First-principles data

crystal, method, calculated lower sheet's gap [eV], calculated upper sheet's gap [eV]
monolayer MoSe₂ stacked on monolayer phosphorene, HSE06 with r2SCAN's spin-orbit shift, 1.554, 1.795
HfNI on antimonene, HSE06 with r2SCAN's spin-orbit shift, 1.47, 1.37
monolayer MgAl₂S₄ stacked on monolayer WSi₂N₄, HSE06 with r2SCAN's spin-orbit shift, 2.73, 3.02
monolayer TiNBr stacked on monolayer MoS₂, HSE06 with r2SCAN's spin-orbit shift, 2.074, 1.597